## AlSi3C3N in P3m1
r2SCAN results
volume of the conventional unit cell (8 atoms): 82.96 Å³

## ordered HgSe₀.₇₅Te₀.₂₅ in Amm2, no. 38
Stillinger-Weber (force field) results
volume of the unit cell: 471.5 Å³
number of atoms in the cell: 16
volume per atom: 29.47 Å³